First-principles data

[r²SCAN+rVV10] Ba2GaSnAs [P2_1/m]: ΔE_hull = 38 meV atom⁻¹, E_coh per atom = 3.74 eV atom⁻¹, DOS at E_F = 0.03 per eV per atom, γ_bare = 0.35 mJ/(mol K²), mass density = 5.05 g/cm³, formation energy with SOC = -0.937 eV atom⁻¹
[PBEsol+DMFT at 600 K with a fixed double counting] Sc2WC2 [C2/c]: share of the density of states projected onto magnetic ions at the poorer gap edge in dynamical mean-field theory (0 if there is no gap or a wide band sets it) = 0.00 %, electronic heat capacity coefficient by DMFT = 4.975 mJ/(mol K²)
[r²SCAN+rVV10] amorphous Ge-Si-Ti-O (cation ratio Ge:Si:Ti = 54:26:20) (remark: a learned potential made the glass): phonon entropy S_ph (T = 300 K) = 2.14 k_B per atom, ZPVE = 85.0 meV atom⁻¹
[r²SCAN+rVV10, quasi-harmonic to first order, at constant pressure, with the electrons' part, if any] CaBiO2Cl [I4mm]: r2SCAN isobaric heat capacity at 300 K = 109.5 J/(mol K)
[r2SCAN] FeAuAl2 [P4/mmm]: ΔE_hull = 76 meV atom⁻¹, E_coh per atom = 4.11 eV atom⁻¹, DOS at E_F = 0.24 per eV per atom, γ_bare = 2.24 mJ/(mol K²), mass density = 9.17 g/cm³, formation energy with SOC = -0.309 eV atom⁻¹
[PET-MAD, harmonic, at constant volume, on a structure that the potential relaxed and DFT didn't] CoGeNS2 [Pmn2_1]: harmonic vibrational heat capacity at T = 298 K using a machine-learning force field (MLFF) = 99.5 J/(mol K)
[r²SCAN+rVV10] Y6Ge2PTe3 [C2/m]: ΔE_hull = 1 meV atom⁻¹, E_coh per atom = 5.34 eV atom⁻¹, DOS at E_F = 0.20 per eV per atom, γ_bare = 5.6 mJ/(mol K²), mass density = 5.64 g/cm³, formation energy with SOC = -1.567 eV atom⁻¹
[r2SCAN] SrCuP [P6_3/mmc]: molar heat capacity at constant volume at 50 K = 21.3 J/(mol K), molar heat capacity at constant volume at 100 K = 47.4 J/(mol K), molar heat capacity at constant volume at 200 K = 65.4 J/(mol K), molar heat capacity at constant volume at 298 K = 70.2 J/(mol K), molar heat capacity at constant volume at 600 K = 73.5 J/(mol K), molar heat capacity at constant volume at 1000 K = 74.4 J/(mol K)